Calculated properties

monoclinic Mg2(CH2O2N)(BO3) (space group C2)
functional: r²SCAN+rVV10
total spin moment: 0.00 μB/formula unit